Computed values

Crystal; Symmetry; System; Method; Remark; Result
Y₄Si₃H₄Br₄F₁₀(112); P1̄; -; r2SCAN; may be polar; surface energy γ 0.36 J/m2
Ga2CrVO6; R3; -; r2SCAN+U; -; net magnetization 0.50 μ_B/atom
ZrMnIr(001); Imma; -; r2SCAN; -; surface energy γ 2.31 J/m2
HgZn₃Se₂Te₂; Pm; -; Stillinger-Weber (force field); -; volume per atom 26.8 Å³/atom
Au₄InBi; Cmcm; -; HSE06; -; calculated SOC-corrected band gap 0.00 eV
Ca₃Cu₂Al₉; Immm; -; r2SCAN; -; "Bader volume averaged over Ca sites 13.9 Å³; Bader volume averaged over Cu sites 21.8 Å³; Bader volume averaged over Al sites 20.3 Å³"
LaIrZn; Pnma; -; r2SCAN; -; mean ε2 over 800–2500 nm (interband only, no Drude term) 37
Mg₂ZnMoN₄; I4̄2m; T = 300 K; r2SCAN; -; "upper cut-off frequency enclosing 50% of the integrated spectral thermal conductivity κ(ω) 76 cm⁻¹; upper cut-off frequency enclosing 90% of the integrated spectral thermal conductivity κ(ω) 185 cm⁻¹"
Ta₃V₂Ge₃; P6₃/mcm; -; r2SCAN; -; magnitude of the spin contribution to the vanadium magnetic moment in the presence of SOC 0.60 μB
Nb₄Pt; Fmmm; using the Nb₄Ni cell parameters; PBEsol; -; density of states N(E) averaged over approximately EF ± 0.2 eV 0.939 states/eV per atom
Li₂V₆O₁₃; C2/m; -; r2SCAN+U; -; "volume-normalized absorption cross section of a small nanosphere in water (400–700 nm) 6.2 μm²/μm³; volume-normalized absorption cross section of a small nanosphere in water (700–1350 nm) 5.4 μm²/μm³"
cubic ZnIn₂S₄; Fd3̄m; -; r2SCAN; without LO-TO splitting; highest optical phonon frequency at Γ 357 cm⁻¹
rock-salt MgSe; Fm-3m; -1.5% uniaxial strain along [111]; LDA; -; volume per atom 19.4 Å³/atom
amorphous C₈₀Si₂₀ (3.013 g/cm3); -; -; r2SCAN+rVV10; a learned potential made the glass; "Young's modulus of elasticity 408.967 GPa; average number of nearest neighbors per atom 3.743; average bond length d_avg 1.692 Å; formation energy relative to the pure elements 0.569 eV/atom; pressure (−Tr(σ)/3) 6.424 GPa"
C₆H₁₄N₄O₈S₂; Cc; -; r2SCAN+rVV10 shifted to the HSE06 gap; -; "absorption threshold for vertical transitions at α = 1 μm⁻¹ 4.65 eV; calculated absorption onset relative to the band gap 0.00 eV; absorption threshold for vertical transitions at α = 10 μm⁻¹ 4.67 eV; α_direct at λ = 589 nm 0.00 per μm; ideal solar cell efficiency for a 0.5 μm thick absorber with direct absorption only 0.0 %"
GaSe; C2/m; T = 600 K; r2SCAN+rVV10; -; "κL along a 1.5 W m⁻¹ K⁻¹; κL along b 7.0 W m⁻¹ K⁻¹; lattice thermal conductivity along the c axis 1.9 W m⁻¹ K⁻¹"